DFT results

With HSE, we obtain for electrons trapped by the film itself in amorphous Y2O3 (average over sites) (remark: this method failed its lab check; a learned potential made the glass) an effective correlation energy U_eff at q = -1 of 0.16 eV. Calculations on Au on Ta's site in amorphous Ta2O5 (mean over sites) with HSE (remark: this method failed its lab check; a learned potential made the glass; only 2 of 6 sites gave a value) yield an effective correlation energy U_eff at q = -1 of -0.05 eV. Calculations on Ir replacing In (Ir_In) in amorphous InGaZnO4 (average over sites) with HSE (remark: this method failed its lab check; a learned potential made the glass) yield an effective correlation energy U_eff at q = +1 of 0.87 eV, an effective correlation energy U_eff at q = 0 of 1.31 eV and an effective correlation energy U_eff at q = -1 of 0.06 eV. Calculations on Ge replacing La (Ge_La) in amorphous La2O3 (average over sites) with HSE (remark: this method failed its lab check; a learned potential made the glass) yield an effective correlation energy U_eff at q = 0 of -1.98 eV. Calculations on H on O's site in amorphous HfAl2O5 (mean over sites) with HSE (remark: this method failed its lab check; a learned potential made the glass; only 3 of 6 sites gave a value) yield an effective correlation energy U_eff at q = 0 of -0.32 eV. With HSE, we obtain for Co in an interstitial position (Co_i) in amorphous Si4N2O5 (average over sites) (remark: this method failed its lab check in oxides; a learned potential made the glass; HSE06 spreads holes too much in silica) an effective correlation energy U_eff at q = +1 of 1.88 eV. With HSE, we obtain for Ti in an interstitial position (Ti_i) in amorphous WO3 (average over sites) (remark: this method failed its lab check; a learned potential made the glass; only 1 of 6 sites gave a value) an effective correlation energy U_eff at q = +3 of 0.36 eV. Calculations on Se replacing Al (Se_Al) in amorphous Al2O3 (average over sites) with HSE (remark: this method failed its lab check; a learned potential made the glass; only 3 of 6 sites gave a value) yield an effective correlation energy U_eff at q = +2 of -0.23 eV and an effective correlation energy U_eff at q = +1 of 2.61 eV.